r²SCAN run on TlAg6F12 (No. 148) finished: E_f = -1.42 eV per atom
SevenNet-l3i5 (machine-learned potential) run on AuHSe (No. 2) (remark: doubtful: it includes the strain energy of another functional's geometry) finished: E_f = 0.10 eV per atom
LDA run on Cd4SSe2Te (No. 38) finished: E_f = -0.50 eV per atom
r²SCAN run on TaCo5 (No. 65) finished: E_f = -0.01 eV per atom
r2SCAN+rVV10 run on ZrSn2O6 (No. 14) finished: E_f = -2.54 eV per atom
r²SCAN run on Hf2NiPtCu2Al2 (P-4m2) finished: E_f = -0.65 eV per atom
r²SCAN run on Ti2ZnAl (P4/mmm) finished: E_f = -0.36 eV per atom
r²SCAN run on YZr4O9 (P1) finished: E_f = -3.64 eV per atom
r²SCAN run on Mn8InSn3S16 (No. 47) finished: E_f = -0.83 eV per atom
r²SCAN run on Sc2Ni3 (No. 64) finished: E_f = -0.43 eV per atom
r²SCAN run on Pt3Ag2 (No. 164) finished: E_f = -0.04 eV per atom
r2SCAN+rVV10 run on RaNpS3 (No. 62) finished: E_f = -2.13 eV per atom
r²SCAN run on Li6Eu5Sn9 (Cmcm) finished: E_f = -0.62 eV per atom
r²SCAN run on ZrNiZn4 (Pmma) finished: E_f = -0.28 eV per atom
r2SCAN+U+rVV10 run on KPbMnCl6 (C2/c) finished: E_f = -1.48 eV per atom
PBE+D3 run on Rb5Li6B11O22 (No. 5) finished: E_f = -2.38 eV per atom
GGA-PBEsol run on Ba3Ca (No. 65) finished: E_f = 0.02 eV per atom
BEEF-vdW run on orthorhombic SrCuO2 finished: E_f = -1.68 eV per atom
r2SCAN+rVV10 run on BaSnI4 (No. 12) finished: E_f = -1.24 eV per atom
GGA-PBEsol run on Ca7GeRu16O48 (Cm) finished: E_f = -1.44 eV per atom
GGA-PBEsol run on SnGeSi (No. 44) finished: E_f = 0.26 eV per atom
r²SCAN run on PdAu6 (No. 123) finished: E_f = -0.01 eV per atom
r2SCAN+SOC run on WRuIr2 (No. 38) finished: E_f = -0.34 eV per atom
r2SCAN+U run on NaBa3MoO6 (No. 15) finished: E_f = -2.65 eV per atom